rev-vdW-DF2 run on Sn6Zr5Se16 [Cm] finished: area-weighted mean surface energy from the Wulff construction = 0.33 J/m2, Wulff area ratio A_{hkl}/A_total for the dominant form = 54 %, flatness of the crystal's equilibrium form = 2.45, elongation of the Wulff polyhedron = 1.05, energy of formation of a 5 nm nanocrystal = -0.859 eV per atom
r²SCAN+rVV10 run on Cmcm Sr3Sn2O7(100) on P-421m BaTe3(001) finished: ideal work of separation (W_sep) = 0.38 J/m2, shortest interatomic distance across the interface = 2.21 Å, interface dipole barrier = -1.76 eV
r²SCAN+U run on NpAgLiCl6 [P-31c] finished: 4d-projected electron count per Ag site in the occupied bands = 9.9, Ag 4d-band center vs. VBM (occupied states) = -1.34 eV, 6d-projected electron count per Np site in the occupied bands = 2.1, 5f-projected electron count per Np site in the occupied bands = 3.8, Np 5f-band center vs. VBM (occupied states) = -1.24 eV, 3p-projected electron count per Cl site in the occupied bands = 5.4
r2SCAN meta-GGA run on Sc2SbS [R3m] finished: size of the S NMR quadrupolar coupling C_Q = 2.76 MHz, highest S NQR frequency = 1.38 MHz
r2SCAN meta-GGA run on Ga2Ni9Co [P4/mmm] finished: ħω_p = 4.15 eV, root mean square (RMS) electron velocity on the Fermi surface = 3.51 ×10⁵ m/s, ρλ = 12.4 ×10⁻¹⁶ Ω m², minimum plasma energy ħω_p = 3.64 eV, ħω_p (max) = 4.38 eV, figure of merit ρλ along the optimal transport axis = 11.0 ×10⁻¹⁶ Ω m²
r2SCAN meta-GGA run on InPd3 [Pm-3m] finished: elastic modulus C44 = 69.44 GPa, polycrystalline Poisson's ratio ν (Hill average) = 0.377, polycrystalline longitudinal elastic wave velocity v_l = 4.423 km/s, v_t (polycrystal) = 1.965 km/s, Debye temperature derived from elastic moduli = 261.6 K
r²SCAN+rVV10 run on AgB2F8 [C2/m] finished: silver electric field gradient (V_zz) = 24.4 ×10²¹ V/m², asymmetry parameter of the electric field gradient at Ag = 0.20, boron electric field gradient (V_zz) = 0.90 ×10²¹ V/m², asymmetry parameter of the electric field gradient at B = 0.69, size of the B NMR quadrupolar coupling C_Q = 0.888 MHz, highest B NQR frequency = 0.478 MHz
r2SCAN meta-GGA run on CaLaCuS3 [Pnma] finished: elastic tensor component C11 = 129 GPa, elastic tensor component C12 = 29.9 GPa, elastic tensor component C13 = 53.0 GPa, elastic tensor component C22 = 128 GPa, elastic tensor component C23 = 44.8 GPa, elastic tensor component C33 = 116 GPa
r²SCAN+rVV10 run on TiH2Se2 [C2/m] finished: threshold photon energy ħω_ib for interband absorption = 0.45 eV, percentage of solar radiation absorbed by an opaque slab = 66 %, T_vis of a 10 nm film = 70 %, spectral extent of optical hyperbolicity = 0.03 eV, mean imaginary dielectric constant ε₂ due to interband transitions at wavelengths of 800 to 2500 nm = 9.9
DFT (PBEsol) run on K2PF5 [I4mm] finished: Hill shear modulus = 9.17 GPa, polycrystalline Young's modulus (Hill) = 23.84 GPa, elastic modulus C11 = 33.76 GPa, elastic modulus C12 = 11.14 GPa, elastic modulus C13 = 13.68 GPa
DFT (PBEsol) run on stannite-type ZnAg2GeS4 finished: direction-averaged hole mass m_h (harmonic mean) = 0.242 m_e, Hill shear modulus = 21.83 GPa, polycrystalline Young's modulus (Hill) = 59.34 GPa, elastic modulus C11 = 82.77 GPa, elastic modulus C12 = 59.16 GPa
r²SCAN+rVV10 run on EuCsI3 [P4/mbm] finished: average electron effective mass = 0.63 m_e
r2SCAN meta-GGA run on NiCoGd3 [C2/m] finished: spectral extent of optical hyperbolicity = 0.00 eV, mean imaginary dielectric constant ε₂ due to interband transitions at wavelengths of 800 to 2500 nm = 35
r²SCAN+rVV10 run on Ca2Ge(001) covered by SrTl(100) (remark: this method failed a lab check: work of separation) finished: ideal work of separation (W_sep) = 1.39 J/m2
HSE06 hybrid DFT run on MnCuBaSe3 [Cmcm], (110) face, 7.6 Å thin film (remark: doubtful) finished: conduction band minimum below the vacuum level = 4.25 eV
r2SCAN meta-GGA run on SrMgSn2Se4 [Cmmm], +3% biaxial strain in the (100) plane, other dimensions held finished: average nearest-neighbor distance = 2.969 Å, minimum first-shell distance around Sn = 3.029 Å, longest Sn–neighbour distance in the first coordination sphere = 3.070 Å
r²SCAN+SOC run on Rh4Ni4Fe [I4/mmm] finished: Ni orbital magnetic moment (spin quantization axis along c) = 0.052 μB, orbital magnetic moment of nickel with spins along the a axis = 0.052 μB
HISS run on InKS [Cmcm], (001) face, 6.0 Å thin film finished: theoretical E_g^dir = 2.296 eV
r2SCAN meta-GGA run on amorphous Si76Na24 oxide (remark: a learned potential made the glass) finished: DC dielectric constant = 5.13
r2SCAN meta-GGA run on In2Au3Ba8 [Cmmm] finished: NN Ba–Au separation = 3.44 Å, NN Ba–In separation = 3.52 Å
r2SCAN meta-GGA run on wurtzite ZnO [P6_3mc], Ga_Zn–N_O finished: (+1/0) donor level above the valence band = -0.09 eV
r²SCAN+rVV10 run on Sc2(SeO3)3 [P63/m] finished: net magnetic moment μ = 0.00 μB per atom
DFT (PBEsol) run on ordered Mg0.5Zn0.5RhN [P4/mmm] finished: lowest zone-centre optic mode frequency (negative when imaginary) = -25.88 cm^-1
r2SCAN meta-GGA run on TlKCO3 [C2/c] finished: hole effective mass along b = 3.6 m_e, m_h* (5° from a) = 6.7 m_e